{"formula": "rhombohedral Sr2FePdO6", "sg": "R-3", "xc": "DFT-HSE06", "calculated band gap [eV]": 0.00}
{"formula": "trigonal Sm2SiCl2", "sg": "P-3m1", "xc": "DFT-HSE06", "remark": "4f levels left out", "calculated min. direct gap [eV]": 0.66}
{"formula": "Dy(IO3)3", "sg": "P21/c", "case": "interstitial O, in equilibrium with the phases into which the crystal would decompose", "xc": "r2SCAN with HSE06 band edges", "defect formation energy at the valence band maximum (q = 0) [eV]": 1.74, "defect formation energy at the valence band maximum (q = -1) [eV]": 4.16}
{"formula": "F-43m GaAs(110) on P213 ZrOS(110)", "xc": "r2SCAN+rVV10", "separation work [J/m^2]": 1.22, "closest atomic contact across the interface [Å]": 2.43, "interface dipole potential step ΔV [eV]": 0.21}
{"formula": "orthorhombic PdAgAu14", "sg": "Amm2", "xc": "DFT-r2SCAN", "shortest Au–Au distance [Å]": 2.87, "minimum Pd–Au interatomic distance [Å]": 2.87, "minimum Ag–Au interatomic distance [Å]": 2.88}
{"formula": "film of Cr (110) on MgWO4 (−111) (wolframite type)", "xc": "r2SCAN+rVV10 with HSE06 band edges", "electron Schottky barrier [eV]": 0.73}
{"formula": "cubic Ag3VTe4", "sg": "P-43m", "case": "at 300 K", "xc": "r2SCAN+rVV10", "cutoff frequency for 50% of the phonon heat transport in 100 nm grains [1/cm]": 23, "cutoff frequency for 90% of the phonon heat transport in 100 nm grains [1/cm]": 61}
{"formula": "tetragonal Pb3ZnS4", "sg": "P4/mmm", "xc": "DFT-r2SCAN", "remark": "doubtful", "electron effective mass m* [m₀]": 0.29}
{"formula": "tetragonal IrNi3CuAl5", "sg": "P4mm", "case": "neutral aluminum-on-nickel antisite (Al_{Ni}) (next to 8 Al), 40-atom cell, from the pure elements", "xc": "MACE-MPA-0 (machine-learned potential)", "E_form [eV]": 1.87}
{"formula": "monoclinic C14H6F8Si", "sg": "C2/c", "xc": "r2SCAN+rVV10", "energy above the convex hull [meV atom⁻¹]": 508, "E_coh per atom [eV/atom]": 5.18, "mass per unit volume [g cm⁻³]": 1.84}
{"formula": "stack of two CrBr3 monolayers", "xc": "r2SCAN+rVV10", "interfacial work of separation [J/m^2]": 0.206, "tangential interface stiffness (K_t) [GPa/nm]": 10.3, "vertical distance between the layers' facing surface atoms [Å]": 3.263}
{"formula": "monoclinic KLi3Th2Se6", "sg": "C2/m", "xc": "r2SCAN+rVV10 shifted to the HSE06 gap", "n (E ∥ c, λ = 589 nm)": 2.45, "index of refraction along b at a wavelength of 589 nm": 2.61, "refractive index n at 589 nm for polarisation normal to (100)": 2.61}